CrFe3Ir12 (P4/mmm); r²SCAN; d(log moment)/d(log volume) 1.31; bulk modulus 305 GPa
GaGeMoO6 (P42nm), at 600 K; r2SCAN+U; lattice thermal conductivity κ_L in the a direction 7.7 W/m-K; lattice thermal conductivity along the b axis 7.7 W/m-K; lattice thermal conductivity κ_l in the c direction 8.3 W/m-K